DFT results

Sb2Te [P-3m1] was studied in r2SCAN+D4, where its cell volume equals 90.42 Å³, its number of formula units Z equals 1 and its volume per atom equals 30.14 Å³.
C9H8MnO8 [P-1] was studied in r2SCAN+rVV10, where its volume of the unit cell (Z = 2) equals 471.1 Å³.
RbHg2ScTe4 [I222] was studied in r2SCAN, where its unit cell volume (Z = 2) equals 639.9 Å³ and its volume per atom equals 40.00 Å³.
Within RPBE, Hf2Ti3O10 [R-3m] is found to have a unit cell volume (hexagonal axes, 45 atoms) of 463.5 Å³ and a volume per atom of 10.30 Å³.
Within r2SCAN, RbNbBr3 [P6_3/mmc] is found to have a cell volume V of 301.7 Å³ and a number of formula units Z of 2.
Within PET-OMat-S (machine-learned potential), Cu5S2SeTe2 [R3m] is found to have a unit cell volume (hexagonal axes) of 628.5 Å³ and a number of formula units Z of 3.
Hf2Zr2TiN5 [Immm] was studied in PBEsol, where its unit cell volume equals 223.7 Å³ and its number of formula units Z equals 2.
Within r2SCAN, NaAg2CuTe2 [C2/m] is found to have a conventional cell volume of 585.8 Å³ and a number of atoms in the cell of 24.
Within HSE06+D3(BJ), titanium diselenide [R3m] is found to have a unit cell volume (hexagonal axes, Z = 3) of 185.2 Å³.
Within r2SCAN, PmGdV2O8 [I-4m2] is found to have a volume of the conventional unit cell of 336.2 Å³ and a number of atoms in the cell of 24.
Within SOGGA, Sr2ScBiO6 [R-3] is found to have a conventional cell volume (hexagonal axes, Z = 3) of 411.0 Å³.
Cr5W2 [I4/mmm] was studied in PET-OMat-S (machine-learned potential), where its volume of the unit cell equals 182.6 Å³ and its number of atoms in the cell equals 14.
Fe4Ni3 [R3m] was studied in EAM (force field), where its volume of the unit cell (hexagonal axes, Z = 3) equals 230.1 Å³ and its volume per atom equals 10.96 Å³.
Within PET-OMat-S (machine-learned potential), CaSrO2 [P4/mmm] is found to have a cell volume V of 72.16 Å³ and a number of formula units Z of 1.
Ca2LiZn3Al4 [P-4m2] was studied in r2SCAN, where its volume of the conventional unit cell equals 195.9 Å³, its number of atoms in the cell equals 10 and its volume per atom equals 19.59 Å³.
NaAlTe2 [Pna2_1] was studied in r2SCAN+rVV10, where its cell volume equals 504.6 Å³, its number of atoms in the cell equals 16 and its volume per atom equals 31.54 Å³.
Within PET-MAD-S 1.6+D3(BJ) (machine-learned potential), AgCuCdGeS4 [I-4] is found to have a cell volume V of 334.7 Å³, a number of atoms in the cell of 16 and a volume per atom of 20.92 Å³.
Within r2SCAN+D4, face-centered cubic silver is found to have a unit cell volume of 68.23 Å³ and a number of atoms in the cell of 4.
NbAs6O12 [R-3] was studied in vdW-DF2, where its unit cell volume (hexagonal axes, 57 atoms) equals 889.5 Å³ and its volume per atom equals 15.61 Å³.
Within LAK, rock-salt hafnium nitride [Fm-3m] is found to have a unit cell volume (8 atoms) of 94.11 Å³.
Zr2Ni2In [P4/mbm] was studied in r2SCAN, where its conventional cell volume (Z = 2) equals 171.3 Å³ and its volume per atom equals 17.13 Å³.
ZnNiO3 [R-3] was studied in r2SCAN+U, where its conventional cell volume (hexagonal axes) equals 281.1 Å³, its number of atoms in the cell equals 30 and its volume per atom equals 9.370 Å³.
half-Heusler TiPtGe was studied in PBE, where its volume of the conventional unit cell equals 214.7 Å³ and its number of atoms in the cell equals 12.
Within PET-MAD-S 1.6 (machine-learned potential), Li2MgI4 [Cmmm] is found to have a unit cell volume of 429.0 Å³ and a number of formula units Z of 2.
BaMn2Sn2 [I4/mmm] was studied in PBEsol, where its unit cell volume (Z = 2) equals 243.8 Å³.
Within PBEsol, Cu3Al [Imm2] is found to have a unit cell volume of 96.38 Å³ and a number of formula units Z of 2.
Within r2SCAN+rVV10, B32 LiGa is found to have a unit cell volume of 232.5 Å³ and a number of atoms in the cell of 16.
Within PBEsol, Ca4Ru [Pm-3m] is found to have a conventional cell volume of 165.7 Å³ and a number of atoms in the cell of 5.
Within HSE12s, Hf3Nb3Pd4Al6 [Amm2] is found to have a volume of the unit cell (Z = 2) of 557.8 Å³.
SiGe [Pnnm] was studied in PBEsol, where its volume of the unit cell equals 171.6 Å³, its number of formula units Z equals 4 and its volume per atom equals 21.44 Å³.
Within r2SCAN, ErFeIr [Imma] is found to have a volume of the unit cell (Z = 4) of 202.6 Å³ and a volume per atom of 16.88 Å³.
Within MACE-MPA-0 (machine-learned potential), NaCoF3 [Pnma] (remark: not the ground state) is found to have a conventional cell volume (20 atoms) of 249.3 Å³.